DFT results

Compound  Symmetry  Method  B_0 [GPa]
K3AgSn3Se8  P4/nbm  r2SCAN+rVV10  22
KBaIn2Nb4O12  R-3m  DFT (r2SCAN)  190